Compound, Space group, Functional, Result
Zn3Cu4Ni, No. 71, r²SCAN, main component V_zz of the EFG tensor at Ni 1.84 ×10²¹ V/m²; EFG asymmetry (Ni) 0.05; modulus of the nickel nuclear quadrupole coupling e²Qq/h 7.22 MHz; highest-frequency Ni NQR line 3.61 MHz
BaMg3Ga2, C2/m, r²SCAN, main component V_zz of the EFG tensor at Ba 3.55 ×10²¹ V/m²; EFG asymmetry (Ba) 0.80; modulus of the barium nuclear quadrupole coupling e²Qq/h 20.3 MHz; highest-frequency Ba NQR line 11.2 MHz
Cs2RbMn2Br7, I4/mmm, r2SCAN+U+rVV10, main component V_zz of the EFG tensor at Cs -0.78 ×10²¹ V/m²; EFG asymmetry (Cs) 0.00; modulus of the cesium nuclear quadrupole coupling e²Qq/h 0.065 MHz; highest-frequency Cs NQR line 0.014 MHz; main component V_zz of the EFG tensor at Rb 0.36 ×10²¹ V/m²; EFG asymmetry (Rb) 0.00
HfPtGa, P-62m, r²SCAN, main component V_zz of the EFG tensor at Hf -9.39 ×10²¹ V/m²; modulus of the hafnium nuclear quadrupole coupling e²Qq/h 765 MHz; highest-frequency Hf NQR line 159 MHz; main component V_zz of the EFG tensor at Ga 2.68 ×10²¹ V/m²; EFG asymmetry (Ga) 0.87
Ni4Se3S, No. 31, r²SCAN, main component V_zz of the EFG tensor at S 3.06 ×10²¹ V/m²; EFG asymmetry (S) 0.66; modulus of the sulfur nuclear quadrupole coupling e²Qq/h 5.13 MHz; highest-frequency S NQR line 2.75 MHz
In3PtMg3Ge2, No. 189, r²SCAN, main component V_zz of the EFG tensor at Mg -1.06 ×10²¹ V/m²; EFG asymmetry (Mg) 0.09; modulus of the magnesium nuclear quadrupole coupling e²Qq/h 5.09 MHz; highest-frequency Mg NQR line 1.52 MHz; main component V_zz of the EFG tensor at In 5.76 ×10²¹ V/m²; EFG asymmetry (In) 0.84
ZnAuBa, No. 71, r²SCAN, main component V_zz of the EFG tensor at Ba -4.79 ×10²¹ V/m²; EFG asymmetry (Ba) 0.53; modulus of the barium nuclear quadrupole coupling e²Qq/h 27.3 MHz; highest-frequency Ba NQR line 14.3 MHz; main component V_zz of the EFG tensor at Zn 8.20 ×10²¹ V/m²; EFG asymmetry (Zn) 0.32
Y6Ge2PSe3, C2/m, r²SCAN, main component V_zz of the EFG tensor at Ge 0.62 ×10²¹ V/m²; EFG asymmetry (Ge) 0.58; modulus of the germanium nuclear quadrupole coupling e²Qq/h 2.93 MHz; highest-frequency Ge NQR line 0.475 MHz; main component V_zz of the EFG tensor at P -0.67 ×10²¹ V/m²; EFG asymmetry (P) 0.92
MgLaTe2, No. 38, r2SCAN+rVV10, main component V_zz of the EFG tensor at La 9.65 ×10²¹ V/m²; modulus of the lanthanum nuclear quadrupole coupling e²Qq/h 48.1 MHz; highest-frequency La NQR line 10.3 MHz
GaZn3La2, No. 69, r²SCAN, main component V_zz of the EFG tensor at Ga 3.13 ×10²¹ V/m²; EFG asymmetry (Ga) 0.32; modulus of the gallium nuclear quadrupole coupling e²Qq/h 12.9 MHz; highest-frequency Ga NQR line 6.58 MHz
NbV3P6O24, No. 1, r2SCAN+U, main component V_zz of the EFG tensor at Nb 2.93 ×10²¹ V/m²; EFG asymmetry (Nb) 0.24; modulus of the niobium nuclear quadrupole coupling e²Qq/h 22.7 MHz; highest-frequency Nb NQR line 3.76 MHz
SrMn3(CO3)4, R32, r2SCAN+U, main component V_zz of the EFG tensor at Sr -4.50 ×10²¹ V/m²; EFG asymmetry (Sr) 0.00; modulus of the strontium nuclear quadrupole coupling e²Qq/h 33.2 MHz; highest-frequency Sr NQR line 5.53 MHz; main component V_zz of the EFG tensor at Mn -1.02 ×10²¹ V/m²; EFG asymmetry (Mn) 0.75
C24H26Br2Si2, No. 2, r2SCAN+rVV10, main component V_zz of the EFG tensor at Si 3.36 ×10²¹ V/m²; EFG asymmetry (Si) 0.20; main component V_zz of the EFG tensor at Br 73.5 ×10²¹ V/m²; EFG asymmetry (Br) 0.13; modulus of the bromine nuclear quadrupole coupling e²Qq/h 549 MHz; highest-frequency Br NQR line 275 MHz
Ca2Pd3Si2, C2/m, r²SCAN, main component V_zz of the EFG tensor at Ca 2.04 ×10²¹ V/m²; EFG asymmetry (Ca) 0.91; modulus of the calcium nuclear quadrupole coupling e²Qq/h 2.02 MHz; highest-frequency Ca NQR line 0.394 MHz; main component V_zz of the EFG tensor at Si -1.25 ×10²¹ V/m²; EFG asymmetry (Si) 0.37
GaCu3F8, No. 4, r2SCAN+U, main component V_zz of the EFG tensor at Ga -3.65 ×10²¹ V/m²; EFG asymmetry (Ga) 0.46; modulus of the gallium nuclear quadrupole coupling e²Qq/h 15.1 MHz; highest-frequency Ga NQR line 7.81 MHz
MnNi8Al2, C2/m, r²SCAN, main component V_zz of the EFG tensor at Mn -0.66 ×10²¹ V/m²; EFG asymmetry (Mn) 0.92; modulus of the manganese nuclear quadrupole coupling e²Qq/h 5.27 MHz; highest-frequency Mn NQR line 1.41 MHz; main component V_zz of the EFG tensor at Al -0.63 ×10²¹ V/m²; EFG asymmetry (Al) 0.80
PuCdTlTe3, No. 63, r2SCAN+rVV10, main component V_zz of the EFG tensor at Tl -4.42 ×10²¹ V/m²; EFG asymmetry (Tl) 0.02; main component V_zz of the EFG tensor at Cd -4.75 ×10²¹ V/m²; EFG asymmetry (Cd) 0.45
SbF5, No. 87, r2SCAN+rVV10, main component V_zz of the EFG tensor at Sb 34.8 ×10²¹ V/m²; EFG asymmetry (Sb) 0.00; modulus of the antimony nuclear quadrupole coupling e²Qq/h 457 MHz; highest-frequency Sb NQR line 137 MHz
RhCuTeO6, No. 15, r2SCAN+U, main component V_zz of the EFG tensor at Te 6.56 ×10²¹ V/m²; EFG asymmetry (Te) 0.60
SiPF, No. 160, r2SCAN+rVV10, main component V_zz of the EFG tensor at Si 1.51 ×10²¹ V/m²; EFG asymmetry (Si) 0.00; main component V_zz of the EFG tensor at P -6.36 ×10²¹ V/m²; EFG asymmetry (P) 0.00; main component V_zz of the EFG tensor at F 10.8 ×10²¹ V/m²; EFG asymmetry (F) 0.00
BaSrPb2O6, Pmc21, r²SCAN, main component V_zz of the EFG tensor at Ba -8.21 ×10²¹ V/m²; EFG asymmetry (Ba) 0.78; modulus of the barium nuclear quadrupole coupling e²Qq/h 46.9 MHz; highest-frequency Ba NQR line 25.7 MHz; main component V_zz of the EFG tensor at Sr -4.82 ×10²¹ V/m²; EFG asymmetry (Sr) 0.14
FrCm2Cl8, No. 65, r2SCAN+rVV10, main component V_zz of the EFG tensor at Fr 13.0 ×10²¹ V/m²; EFG asymmetry (Fr) 0.09
BaSr7MnFe7O24, R3m, r2SCAN+U, main component V_zz of the EFG tensor at Ba -0.23 ×10²¹ V/m²; EFG asymmetry (Ba) 0.00; modulus of the barium nuclear quadrupole coupling e²Qq/h 1.31 MHz; highest-frequency Ba NQR line 0.656 MHz; main component V_zz of the EFG tensor at Mn 0.15 ×10²¹ V/m²; EFG asymmetry (Mn) 0.00
La3SiN3Se2, No. 148, r²SCAN, main component V_zz of the EFG tensor at Si 1.35 ×10²¹ V/m²; EFG asymmetry (Si) 0.28